Calculated properties

| crystal | functional | remark | interfacial cleavage energy [J/m²] | Young's contact angle [degrees] |
|---|---|---|---|---|
| Sb(0001) on PdCoO2(01−12) (delafossite structure) | r2SCAN+rVV10 | this method failed its lab check | 0.78 | 0 |